DFT results

crystal, space group, method, result
SrPdPt, "Imma, No. 74", PBEsol, volume of the conventional unit cell (12 atoms) 234.9 Å³
MgIrRuNiC, "Pmmm, No. 47", HSE06, unit cell volume (5 atoms) 61.32 Å³
4H-SnS2, P63mc, rev-vdW-DF2, unit-cell volume (Z = 2) 138.4 Å³; volume per atom 23.07 Å³
Sn2ZnO3, "P4/nmm, No. 129", PBE+D3(BJ), volume of the unit cell 205.2 Å³; number of atoms in the cell 12; volume per atom 17.10 Å³